Simulation summary

compound & symmetry & theory & result \\
\hline
NiTi$_6$N$_4$ & Cmcm & r2SCAN & per-atom electron population of the occupied Ni(3d) states 8.8; nickel 3d band centre (filled states only, Fermi level at zero) -2.61 eV; per-atom electron population of the occupied Ti(3d) states 2.7; titanium 3d band centre (filled states only, Fermi level at zero) -3.00 eV; per-atom electron population of the occupied N(2p) states 4.2; nitrogen 2p band centre (filled states only, Fermi level at zero) -5.46 eV \\
BaSrMg$_2$Sn$_2$ & P-3m1 & r2SCAN & per-atom electron population of the occupied Ba(5p) states 6.0; barium 5p band centre (filled states only, Fermi level at zero) -14.18 eV; per-atom electron population of the occupied Sn(5s) states 1.7; tin 5s band centre (filled states only, Fermi level at zero) -7.31 eV; per-atom electron population of the occupied Sn(5p) states 4.4; tin 5p band centre (filled states only, Fermi level at zero) -1.79 eV \\
Ba$_2$Pd$_4$ZnSn$_3$ & P-4m2 & r2SCAN & per-atom electron population of the occupied Sn(5s) states 1.6; tin 5s band centre (filled states only, Fermi level at zero) -7.40 eV; per-atom electron population of the occupied Sn(5p) states 3.0; tin 5p band centre (filled states only, Fermi level at zero) -2.50 eV \\
SrRuO$_3$ & C2/m & r2SCAN & per-atom electron population of the occupied Ru(4d) states 6.0; normalized first moment of the occupied Ru 4d projected density of states about the VBM -3.53 eV; per-atom electron population of the occupied O(2p) states 5.0; normalized first moment of the occupied O 2p projected density of states about the VBM -3.64 eV \\
CsRb$_3$Ag$_2$Sb$_2$ & Pm & r2SCAN+rVV10 & per-atom electron population of the occupied Cs(5p) states 6.0; normalized first moment of the occupied Cs 5p projected density of states about the VBM -9.41 eV; per-atom electron population of the occupied Rb(4p) states 6.0; normalized first moment of the occupied Rb 4p projected density of states about the VBM -11.99 eV; per-atom electron population of the occupied Ag(4d) states 9.9; normalized first moment of the occupied Ag 4d projected density of states about the VBM -3.85 eV \\
Sr3Nb2MoO9 & P-3m1 & r2SCAN+U & per-atom electron population of the occupied Nb(4d) states 2.8; niobium 4d band centre (filled states only, Fermi level at zero) -6.50 eV; per-atom electron population of the occupied Mo(4d) states 4.2; molybdenum 4d band centre (filled states only, Fermi level at zero) -4.67 eV; per-atom electron population of the occupied O(2p) states 5.1; oxygen 2p band centre (filled states only, Fermi level at zero) -5.80 eV \\
Rb$_3$GdF$_6$ & C2 & r2SCAN & per-atom electron population of the occupied Rb(4p) states 6.0; normalized first moment of the occupied Rb 4p projected density of states about the VBM -7.59 eV; per-atom electron population of the occupied Gd(5d) states 1.0; normalized first moment of the occupied Gd 5d projected density of states about the VBM -1.92 eV; per-atom electron population of the occupied Gd(4f) states 7.1; normalized first moment of the occupied Gd 4f projected density of states about the VBM -0.63 eV \\
ZnNi$_2$O$_4$ & Cm & r2SCAN+U & per-atom electron population of the occupied Zn(3d) states 9.9; normalized first moment of the occupied Zn 3d projected density of states about the VBM -5.10 eV; per-atom electron population of the occupied Ni(3d) states 8.1; normalized first moment of the occupied Ni 3d projected density of states about the VBM -3.82 eV; per-atom electron population of the occupied O(2p) states 5.1; normalized first moment of the occupied O 2p projected density of states about the VBM -3.88 eV \\
LaPt$_4$In$_4$ & P6$_3$/mmc & r2SCAN & per-atom electron population of the occupied La(5d) states 2.2; lanthanum 5d band centre (filled states only, Fermi level at zero) -2.82 eV; per-atom electron population of the occupied La(4f) states 0.2; lanthanum 4f band centre (filled states only, Fermi level at zero) -2.47 eV; per-atom electron population of the occupied Pt(5d) states 9.0; platinum 5d band centre (filled states only, Fermi level at zero) -3.29 eV \\
TaPaLi$_2$O$_6$ & P2$_1$/c, #14 & r2SCAN & per-atom electron population of the occupied O(2p) states 4.8; normalized first moment of the occupied O 2p projected density of states about the VBM -1.96 eV \\
Y$_6$NiS$_5$ & C2/m & r2SCAN & per-atom electron population of the occupied Y(4d) states 2.1; per-atom electron population of the occupied Ni(3d) states 8.8; nickel 3d band centre (filled states only, Fermi level at zero) -2.05 eV; per-atom electron population of the occupied S(3p) states 4.7; sulfur 3p band centre (filled states only, Fermi level at zero) -5.05 eV \\
Ca$_8$Al & I4/mmm & r2SCAN & per-atom electron population of the occupied Al(3p) states 3.7; aluminum 3p band centre (filled states only, Fermi level at zero) -1.04 eV \\